DFT results

When hexagonal Ba2Ni [P6_3mc] is calculated with r²SCAN+rVV10, the energy above hull is 111 meV/atom, the cohesive energy is 3.01 eV/atom, the states at Fermi level is 0.45 per eV per atom, the unenhanced Sommerfeld coefficient is 3.18 mJ/(mol K²) and the density is 4.44 g/cm³.
When orthorhombic YCu [Cmcm] is calculated with r2SCAN, the energy above hull is 11 meV/atom, the cohesive energy is 4.24 eV/atom, the states at Fermi level is 0.83 per eV per atom, the unenhanced Sommerfeld coefficient is 3.90 mJ/(mol K²) and the density is 5.88 g/cm³.